DFT results

Al2Ni3Sc (P6/mmm, hexagonal) / r²SCAN / unit cell volume 82.86 Å³ / number of atoms in the cell 6
MoNaO3 (R-3, rhombohedral) / r²SCAN / unit cell volume (hexagonal axes, 30 atoms) 376.5 Å³
GaSiO3 (P-31m) / PBEsol / unit cell volume (10 atoms) 115.5 Å³
Si4CGe3 (Amm2) / PBEsol / unit cell volume (16 atoms) 289.5 Å³ / volume per atom 18.09 Å³
ordered YbSe0.5S0.5 (P4/mmm, tetragonal) / r²SCAN / unit cell volume 92.44 Å³ / number of atoms in the cell 4
In3AlP4 (I-42m) / r²SCAN+rVV10 / unit cell volume (16 atoms) 385.1 Å³
LuRu2Si2 (I4/mmm) / r²SCAN / unit cell volume 161.2 Å³ / number of atoms in the cell 10
PbSb2 (P4/nmm, tetragonal) / r²SCAN+rVV10 / unit cell volume (6 atoms) 183.5 Å³
NbO2 (niobium dioxide) (Pa-3, cubic) / HSE06 / unit cell volume 127.1 Å³ / number of atoms in the cell 12
V3AgF10 (Fdd2, orthorhombic) / PBE+U / unit cell volume (Z = 8) 1654 Å³
Bi8Te3S9 (Pm, monoclinic) / PET-OMAD-S+D3(BJ) (machine-learned potential) / unit cell volume 500.3 Å³ / number of formula units Z 1
K3RbI4Br2Cl2 (P1, triclinic) / HSE06 / unit cell volume 505.5 Å³ / number of formula units Z 1